First-principles data

Formula & Space group & Case & Method & Remark & Result \\
\hline
chalcopyrite CuBSe2 & I-42d & -1.5% biaxial strain in the (100) plane & PET-OMat-S (machine-learned potential) & - & minimum optical phonon frequency ω$_{min}$ at the Γ point (imaginary modes negative) 62.77 1/cm \\
zirconium sulfide (ZrS$_{3}$) & P2$_{1}$/m & uniaxial strain ε = -2% along [100] & GFN1-xTB (tight binding) & doubtful: it relaxed to a cell whose proportions differ from the given one's by over 8% & minimum optical phonon frequency ω$_{min}$ at the Γ point (imaginary modes negative) 77.18 1/cm \\
yttrium tantalum arsenide (YTaAs) & I4/mmm & +2.25% biaxial strain parallel to (001), zero out-of-plane strain & DFT-r2SCAN & - & minimum optical phonon frequency ω$_{min}$ at the Γ point (imaginary modes negative) 112.7 1/cm \\
indium gallium aluminum nitride (InGa$_{3}$Al$_{2}$N$_{6}$) & Pmm2 & - & DFT-r2SCAN & - & minimum optical phonon frequency ω$_{min}$ at the Γ point (imaginary modes negative) 97.57 1/cm; orientation-averaged phonon thermal conductivity at 300 K 63.21 W m⁻¹ K⁻¹; mean phonon thermal conductivity κ$_{ph}$ at 300 K, excluding phonon-isotope scattering 65.89 W m⁻¹ K⁻¹ \\
Al7NP6 & R3m & - & MACE-MPA-0 (machine-learned potential) & - & minimum optical phonon frequency ω$_{min}$ at the Γ point (imaginary modes negative) 54.81 1/cm \\
Cu2GaPSe4 & I-42m & on the lattice of Cu2GaAsSe4 & DFT-r2SCAN & - & minimum optical phonon frequency ω$_{min}$ at the Γ point (imaginary modes negative) 46.06 1/cm \\
titanium molybdenum silicide (TiMoSi$_{2}$) & Pmm2 & - & PET-OMAD-S (machine-learned potential) & - & minimum optical phonon frequency ω$_{min}$ at the Γ point (imaginary modes negative) 184.6 1/cm \\
barium cadmium telluride (Ba$_{4}$CdTe$_{5}$) & I4/mmm & - & DFT-PBEsol & - & minimum optical phonon frequency ω$_{min}$ at the Γ point (imaginary modes negative) -81.03 1/cm \\
barium osmium oxide (BaOs$_{2}$O$_{6}$) & P$\bar{3}$1m & - & HSE12 & - & minimum optical phonon frequency ω$_{min}$ at the Γ point (imaginary modes negative) -192.2 1/cm \\
scandium telluride (Sc$_{2}$Te) & I4/mmm & (001)-plane biaxial strain: +1.5% & DFT-HSE06 & - & minimum optical phonon frequency ω$_{min}$ at the Γ point (imaginary modes negative) 88.19 1/cm \\
potassium lanthanum indium iodide (KLaIn$_{2}$I$_{6}$) & R3 & - & PET-OMAD-S+D3(BJ) (machine-learned potential) & doubtful: it relaxed to a cell whose proportions differ from the given one's by over 8% & minimum optical phonon frequency ω$_{min}$ at the Γ point (imaginary modes negative) 15.95 1/cm \\
delafossite AgInO$_{2}$ & - & uniaxial strain ε = -1% along [11$\bar{2}$0] & SOGGA & - & minimum optical phonon frequency ω$_{min}$ at the Γ point (imaginary modes negative) 82.65 1/cm \\
Al$_{3}$PAs$_{2}$ & P6$_{3}$mc & uniaxial strain ε = -3% along [1$\bar{1}$00] & DFT-PBEsol & - & minimum optical phonon frequency ω$_{min}$ at the Γ point (imaginary modes negative) 42.92 1/cm; orientation-averaged phonon thermal conductivity at 300 K 36.33 W m⁻¹ K⁻¹; lattice thermal conductivity perpendicular to the c axis at 300 K 40.57 W m⁻¹ K⁻¹; lattice thermal conductivity parallel to c (300 K) 27.84 W m⁻¹ K⁻¹; mean phonon thermal conductivity κ$_{ph}$ at 300 K, excluding phonon-isotope scattering 36.33 W m⁻¹ K⁻¹ \\
intermetallic BaMgAg & P$\bar{6}$m2 & - & BLYP & - & minimum optical phonon frequency ω$_{min}$ at the Γ point (imaginary modes negative) 65.53 1/cm \\
strontium iridium rhodium oxide (SrIrRhO$_{6}$) & P312 & - & DFT-r2SCAN & - & minimum optical phonon frequency ω$_{min}$ at the Γ point (imaginary modes negative) 78.24 1/cm \\
CsBeAs & P4/nmm & - & vdW-DF3-opt1 & - & minimum optical phonon frequency ω$_{min}$ at the Γ point (imaginary modes negative) 58.36 1/cm \\
AlPGeS & P3m1 & - & PET-OMAD-S+D3(BJ) (machine-learned potential) & - & minimum optical phonon frequency ω$_{min}$ at the Γ point (imaginary modes negative) 72.15 1/cm \\
Lu$_{2}$AsBi & R$\bar{3}$m & - & DFT-r2SCAN & - & minimum optical phonon frequency ω$_{min}$ at the Γ point (imaginary modes negative) 84.59 1/cm \\
rhombohedral ZnIn2S4 & R3m & - & HSE06+D3 & - & minimum optical phonon frequency ω$_{min}$ at the Γ point (imaginary modes negative) 34.65 1/cm \\
intermetallic Ru$_{3}$Zn & Pmmm & - & DFT-PBEsol & - & minimum optical phonon frequency ω$_{min}$ at the Γ point (imaginary modes negative) 131.7 1/cm \\
ZrIr2Zn & P4/mmm & +1.5% biaxial strain in the (110) plane, other dimensions held & DFT-HSE06 & - & minimum optical phonon frequency ω$_{min}$ at the Γ point (imaginary modes negative) 126.8 1/cm \\
Rh2Co2PtAl5 & C2/m & - & PET-OMat-S (machine-learned potential) & - & minimum optical phonon frequency ω$_{min}$ at the Γ point (imaginary modes negative) 98.43 1/cm \\
hexagonal diamond Si & P63/mmc & -2% biaxial strain in the (11-20) plane & DFT-PBEsol & - & minimum optical phonon frequency ω$_{min}$ at the Γ point (imaginary modes negative) 79.53 1/cm \\
La6As3P & Cm & +1% uniaxial strain along [100] & DFT-r2SCAN & - & minimum optical phonon frequency ω$_{min}$ at the Γ point (imaginary modes negative) 59.46 1/cm \\
NaYW2O8 & I-4 & - & PET-OMAD-S (machine-learned potential) & - & minimum optical phonon frequency ω$_{min}$ at the Γ point (imaginary modes negative) 71.76 1/cm \\
intermetallic YZrCu$_{2}$In$_{2}$ & P$\bar{6}$m2 & - & DFT-HSE06 & - & minimum optical phonon frequency ω$_{min}$ at the Γ point (imaginary modes negative) 80.19 1/cm \\
L12 Ag$_{3}$In & - & [110]–[001] shear strain: +1.8% & DFT-r2SCAN & - & minimum optical phonon frequency ω$_{min}$ at the Γ point (imaginary modes negative) 88.63 1/cm \\
intermetallic HfZr$_{4}$Cu & P4/mmm & - & DFT-r2SCAN & - & minimum optical phonon frequency ω$_{min}$ at the Γ point (imaginary modes negative) 65.49 1/cm \\
intermetallic Sc$_{6}$NiRu$_{2}$Ir$_{3}$ & C2/m & - & DFT-PBEsol & - & minimum optical phonon frequency ω$_{min}$ at the Γ point (imaginary modes negative) 100.5 1/cm \\
intermetallic LiZn$_{2}$GaMg & I$\bar{4}$m2 & - & DFT-PBEsol & - & minimum optical phonon frequency ω$_{min}$ at the Γ point (imaginary modes negative) 72.31 1/cm \\
intermetallic MgScZnSn & F$\bar{4}$3m & - & DFT-HSE06 & - & minimum optical phonon frequency ω$_{min}$ at the Γ point (imaginary modes negative) 115.4 1/cm \\
tantalum niobium sulfide (TaNb$_{5}$S$_{6}$) & P$\bar{3}$1m & (0001)-plane biaxial strain: +1% & DFT-HSE06 & - & minimum optical phonon frequency ω$_{min}$ at the Γ point (imaginary modes negative) 86.88 1/cm \\